Formula & Symmetry & Theory & Remark & Theoretical energy difference ΔE (absorption onset minus band gap) [eV] & Threshold energy for direct absorption of 10 per micrometer [eV] & Direct absorption coefficient at 589 nm [per μm] & Ideal solar conversion efficiency of a 0.5 micron thick PV cell without phonon-assisted absorption [%] \\
\hline
BiCaBaI & R$\bar{3}$m, rhombohedral & r²SCAN+rVV10 shifted to the HSE06 gap & - & 0.17 & 2.70 & 0.00 & 12.0 \\
Ti$_{14}$MgO$_{25}$ & C2/c, monoclinic & r²SCAN+U shifted to the HSE06 gap & - & 0.00 & 1.29 & 13 & 33.3 \\
InYS$_2$ & R3m, rhombohedral & r²SCAN+rVV10 shifted to the HSE06 gap & - & 1.06 & 2.59 & 0.00 & 6.0 \\
Rb$_2$GeSe$_3$ & C2/m, monoclinic & r²SCAN+rVV10 shifted to the HSE06 gap & - & 0.37 & 3.45 & 0.00 & 5.8 \\
VTa$_2$O$_6$ & P4$_2$/mnm, tetragonal & r²SCAN+U shifted to the HSE06 gap & - & 0.19 & 2.07 & 10 & 25.9 \\
Fe$_2$Ca$_2$LiN$_3$ & C2/c, monoclinic & r²SCAN shifted to the HSE06 gap & - & 0.27 & 2.13 & 9.3 & 23.4 \\
VNICl$_3$ & P$\bar{1}$, triclinic & r²SCAN+U+rVV10 shifted to the HSE06 gap & - & 0.06 & 2.65 & 0.00 & 11.9 \\
Ti$_2$Nd$_2$O$_5$S$_2$ & I4/mmm, tetragonal & r²SCAN shifted to the HSE06 gap & 4f levels left out & 0.79 & 3.75 & 0.013 & 5.2 \\
Na3Ba2SrBiSb2 & Amm2 & r²SCAN shifted to the HSE06 gap+SOC & - & 0.30 & 1.89 & 17 & 25.4 \\
RuScCa$_2$O$_6$ & P2$_1$/c, monoclinic & r²SCAN shifted to the HSE06 gap & - & 0.53 & 2.94 & 0.00 & 7.0 \\
TlCsSe & P4/nmm, tetragonal & r²SCAN+rVV10 shifted to the HSE06 gap & - & 0.11 & 2.68 & 5.2 & 27.4 \\